Simulation summary

1. Hg5As2I4 [I-4, tetragonal], carriers: electrons: a model fitted to full electron-phonon transport (PBEsol, on bands fitted to HSE06's) optimized power factor S²σ for electron doping (directional mean, model calibrated on full matrix elements) 4.8 μW/(cm K²)
2. NbNaSe2 [P6_3/mmc, hexagonal], carriers: electrons: a model fitted to full electron-phonon transport (PBEsol, on bands fitted to HSE06's) optimized power factor S²σ for electron doping (directional mean, model calibrated on full matrix elements) 40 μW/(cm K²)